Within r2SCAN, Ni4Pd11In [I4/mmm] is found to have a volume of the conventional unit cell (Z = 2) of 454.4 Å³.